According to HSE06+D3(BJ), trigonal ZrP2O6Cl2 (P-3m1, No. 164) has a conventional cell volume (Z = 1) of 172.3 Å³ and a volume per atom of 15.66 Å³.